Computed values

Within r2SCAN, zinc-blende GeSi (space group F-43m) is found to have a single-axis rms displacement u_rms (Ge, 0 K) of 0.040 angstrom and a single-axis rms displacement u_rms (Si, 0 K) of 0.048 angstrom.
CrTiSbO6 (space group P42nm) was studied in r2SCAN+U, where its E_form equals -2.43 eV per atom.
Within r2SCAN+U, MgTi2O4 (space group P1) is found to have a total magnetic moment per atom of 0.07 Bohr magnetons per atom.
Within r2SCAN+rVV10, Pd substituting for Zr in ZrNi2Si2 (space group I4/mmm) (1 in 5) (remark: doubtful: it includes the strain energy of another functional's geometry) is found to have a substitutional energy of 3.24 eV.
NbV2Si2 (space group P4/mbm) (in the unit cell of Ti2NbSi2) was studied in PBEsol, where its D(E) averaged from about 0.2 eV below to about 0.2 eV above E_F equals 0.876 states/eV per atom.
Within HSE06, OsCdNa2N4 (space group I-42m) is found to have a computed direct band gap of 2.21 eV.
Within r2SCAN, MgLaSr2 (space group P4mm) is found to have an elastic shear modulus of 12.1 GPa, a tensile modulus of 29.7 GPa, a Poisson's coefficient ν of 0.23, a volumetric mass density of 3.25 g/cm3, an inverse volume compressibility of 17.9 GPa and a universal anisotropic index of 0.38.
Ca3SbO6 (space group R-3) was studied in r2SCAN, where its Fermi-level density of states equals 0.69 per eV per atom.
ZnFeO5P (space group Cc) was studied in r2SCAN+U and HSE06 (remark: signs depend on the cell's orientation), where its piezoelectric charge constant (d11) equals 1.2 pC/N, its piezoelectric charge constant (d12) equals -1.5 pC/N, its piezoelectric charge constant (d13) equals 4.2 pC/N, its piezoelectric charge constant (d15) equals -6.2 pC/N, its piezoelectric charge constant (d24) equals 1.9 pC/N and its piezoelectric charge constant (d26) equals -1.3 pC/N.
Cd substituting for Al (site 2 of 2) in Al2B4N5As (space group R3) (1 in 8) was studied in PBEsol+D3(BJ) (remark: doubtful: it includes the strain energy of another functional's geometry), where its substitutional energy equals 5.49 eV.
Within r2SCAN+rVV10, BiSbTe3 (space group R3m) (at T = 600 K) is found to have a κ_L of 0.77 W m-1 K-1, a phonon thermal conductivity of the isotopically pure crystal of 0.77 W m-1 K-1, a lattice thermal conductivity including grain-boundary scattering (100 nm grains) of 0.64 W m-1 K-1, a lattice thermal diffusivity (D_lat) of 0.63 mm²/s, a heat capacity at constant volume (C_v) of 1.22 MJ/(m³ K) and a mode-heat-capacity-weighted average anharmonic linewidth as a percentage of frequency of 6.7.
Within r2SCAN, Bi3Ir2Mg8 (space group Cmmm) is found to have a bare intraband plasma frequency ħω_p of 3.33 eV, a lowest of the three principal unscreened plasma energies of 2.20 eV, an energy of the lowest-lying plasmon of 13.27 eV, a plasmonic figure of merit −ε′/ε″ at 633 nm of 0.24, a fraction of incident sunlight absorbed by an opaque specimen of 42 % and a visible light transmission (VLT) through a 10 nm film of 29 %.
Electrons in the conduction band of W2CuLaO8 (space group P-1) was studied in HSE06 + SOC, where its thermoelectric power (TEP) at 300 K with doping of 1e+18 per cubic centimetre equals -621 μV K⁻¹, its thermoelectric power (TEP) at 300 K with doping of 1e+19 per cubic centimetre equals -423 μV K⁻¹, its thermoelectric power (TEP) at 300 K with doping of 1e+20 per cubic centimetre equals -229 μV K⁻¹ and its thermoelectric power (TEP) at 300 K with doping of 1e+21 per cubic centimetre equals -70 μV K⁻¹.
Within r2SCAN+rVV10, C18H24N6NiS4 (space group C2) is found to have a m_e* (2° from [100]) of 5.5 m_0, an electron m* (∥ b) of 25 m_0 and an electron effective mass at 2° from the normal to the ab plane of 36 m_0.
Within r2SCAN, NiNbHfGe2 (space group C2/m) is found to have an average QTAIM charge of Hf of 1.55 e, an average QTAIM charge of Nb of 0.94 e, an average QTAIM charge of Ni of -0.68 e and an average QTAIM charge of Ge of -0.90 e.
RhScSi2 (space group Pnma) was studied in r2SCAN, where its E_form equals -0.95 eV per atom.
SnSb4Te7 (space group P-3m1) was studied in HSE06, where its computed direct band gap equals 0.42 eV and its computed E_g (with SOC) equals 0.00 eV.
Within r2SCAN, Ru6Gd4O19 (space group I23) (remark: without LO-TO splitting) is found to have a highest Γ-point phonon frequency of 704 1/cm.
Within r2SCAN+U and PBEsol+U, trititanium pentaoxide (Ti3O5) (space group P2/c) is found to have a static relative permittivity of 20.2.
Within r2SCAN, the (11-1) surface of GdB3O6 (space group C2/c) (ending in B (out of BO) over half a plane of O, B, O (out of BO) and O, from the bulk band edges) is found to have a surface ionisation energy of 7.24 eV.
Within r2SCAN, GaPd4La2P3 (space group P-4m2) is found to have an electric field gradient V_zz at La of -4.97 ×10²¹ V/m², a lanthanum electric field gradient (EFG) asymmetry parameter of 0.44, an unsigned quadrupole coupling constant (QCC) of La of 24.7 MHz, a highest NQR transition frequency for La of 5.19 MHz, an electric field gradient V_zz at Ga of -8.65 ×10²¹ V/m² and a gallium electric field gradient (EFG) asymmetry parameter of 0.00.
Within r2SCAN, Y6Sr7SF30 (space group R-3) is found to have a mean on-site interatomic force constant (IFC) for Sr of 117 N/m, a mean on-site interatomic force constant (IFC) for Y of 245 N/m, a mean on-site interatomic force constant (IFC) for S of 128 N/m and a mean on-site interatomic force constant (IFC) for F of 96 N/m.
Within HSE06 + SOC, Ba2Ca3Bi4 (space group P21/c) is found to have a Seebeck coefficient at zero doping and 300 K with 1/τ(E) ∝ DOS(E) of 31 μV K⁻¹, a Seebeck coefficient at zero doping and 600 K with 1/τ(E) ∝ DOS(E) of 178 μV K⁻¹ and a Seebeck coefficient at zero doping and 900 K with 1/τ(E) ∝ DOS(E) of 174 μV K⁻¹.
NbVC2 (space group P-6m2) was studied in HISS, where its D(E) averaged from about 0.2 eV below to about 0.2 eV above E_F equals 0.442 states/eV per atom and its average electron speed at the Fermi level equals 5.647 10⁵ m/s.